Calculated properties

With HSE06, we obtain for tetragonal Ag2Au3Zn [P4/mmm, tetragonal] a cell volume V (Z = 1) of 102.0 Å³.
Calculations on B2 ScAl with BLYP yield a unit cell volume of 39.80 Å³ and a number of atoms in the cell of 2.
With r²SCAN, we obtain for zincblende beryllium sulphide [F-43m, cubic] a cell volume V of 115.4 Å³ and a number of formula units Z of 4.
With r2SCAN+rVV10, we obtain for KMgAlCl6 [P-31c] a unit cell volume of 461.7 Å³ and a number of atoms in the cell of 18.
Calculations on Sc2Te3 [R-3] with LDA yield a cell volume (hexagonal axes) of 841.9 Å³ and a number of formula units Z of 6.
Calculations on Mg2Pd5Cu [P4/mmm] with r²SCAN yield a unit cell volume (Z = 1) of 118.2 Å³ and a volume per atom of 14.77 Å³.
Calculations on orthorhombic SrCo2GeN [Cmcm, orthorhombic] with r²SCAN yield a volume of the conventional unit cell (20 atoms) of 293.4 Å³ and a volume per atom of 14.67 Å³.
With PET-MAD-S 1.6 (machine-learned potential), we obtain for tetragonal Mg4RhCu3 [P4/mmm, tetragonal] a unit-cell volume of 119.0 Å³ and a number of formula units Z of 1.
With HSE06, we obtain for monoclinic Na2Cu2ZrSe4 [C2/m, monoclinic] a unit cell volume (Z = 2) of 380.9 Å³ and a volume per atom of 21.16 Å³.
Calculations on rhombohedral nickel(II) stannate [R-3, rhombohedral] with HSE06 yield a cell volume V (hexagonal axes) of 333.0 Å³ and a number of atoms in the cell of 30.
Calculations on Co7Ni2 [P-31m] with PBEsol yield a cell volume (Z = 1) of 93.62 Å³.
Calculations on rhombohedral Ta2MoN3 [R32, rhombohedral] with HSE12s yield a unit cell volume (hexagonal axes, Z = 3) of 186.2 Å³ and a volume per atom of 10.34 Å³.
Calculations on SnSSe [P63mc] with LDA yield a unit cell volume of 137.5 Å³ and a number of formula units Z of 2.
With r²SCAN, we obtain for tetragonal Ca4Zn [I4/m, tetragonal] a unit cell volume of 352.9 Å³ and a number of atoms in the cell of 10.
With r²SCAN, we obtain for tetragonal CaTcIrSi2 [I-4m2, tetragonal] a volume of the conventional unit cell (Z = 2) of 171.3 Å³ and a volume per atom of 17.13 Å³.
With PBEsol, we obtain for tetragonal Ta3HfO8 [I4/mmm, tetragonal] a unit-cell volume (Z = 2) of 246.3 Å³ and a volume per atom of 10.26 Å³.
With PBEsol, we obtain for cubic perovskite potassium manganese trichloride a unit cell volume (Z = 1) of 119.2 Å³ and a volume per atom of 23.84 Å³.
Calculations on monoclinic chromium difluoride [P2_1/c, monoclinic] with HSEsol yield a volume of the unit cell (Z = 2) of 76.80 Å³.
With PBEsol, we obtain for rhombohedral Al3S2 [R32, rhombohedral] a cell volume (hexagonal axes, 15 atoms) of 360.5 Å³.
Calculations on WNbAlC [P-6m2] with PBEsol yield a volume of the unit cell (8 atoms) of 109.3 Å³ and a volume per atom of 13.66 Å³.
Calculations on Zr2Pd4Zn3 [C2/m] with r²SCAN yield a unit-cell volume (18 atoms) of 285.3 Å³ and a volume per atom of 15.85 Å³.
With rev-vdW-DF2, we obtain for CdGeI4 [C2/m] a volume of the conventional unit cell of 433.5 Å³, a number of atoms in the cell of 12 and a volume per atom of 36.13 Å³.
Calculations on trigonal LuBiTe3 [P3m1, trigonal] with r2SCAN+D4 yield a unit cell volume (Z = 1) of 172.5 Å³.
Calculations on orthorhombic CuAuMg6Zn4 [Imm2, orthorhombic] with SevenNet-0 (machine-learned potential) yield a cell volume (24 atoms) of 423.3 Å³.
Calculations on trigonal MoSTe [P3m1, trigonal] with PBE+D3(BJ) yield a cell volume of 244.9 Å³, a number of atoms in the cell of 12 and a volume per atom of 20.41 Å³.
With mBEEF, we obtain for rhombohedral LaCo2Al [R-3m, rhombohedral] a cell volume V (hexagonal axes, 12 atoms) of 232.9 Å³.
Calculations on cubic ordered BeTe0.25Se0.75 [P-43m, cubic] with PBEsol yield a volume of the conventional unit cell (8 atoms) of 145.1 Å³.
Calculations on monoclinic Hf3Pd3Al2 [C2/m, monoclinic] with r²SCAN yield a unit-cell volume of 565.8 Å³ and a number of atoms in the cell of 32.
Calculations on rhombohedral Tl4Tb3YS8 [R-3m, rhombohedral] with r2SCAN+rVV10 yield a volume of the conventional unit cell (hexagonal axes, 48 atoms) of 1241 Å³.
Calculations on orthorhombic CaVGe2O7 [Ama2, orthorhombic] with PBE+U yield a unit cell volume of 616.4 Å³ and a number of formula units Z of 4.
With r2SCAN+SOC, we obtain for CdF2 [Pnma] a unit cell volume of 143.7 Å³ and a number of atoms in the cell of 12.
With PET-OMat-S (machine-learned potential), we obtain for monoclinic Y2Cr2CSi2 [C2/m, monoclinic] a cell volume V of 224.0 Å³ and a number of formula units Z of 2.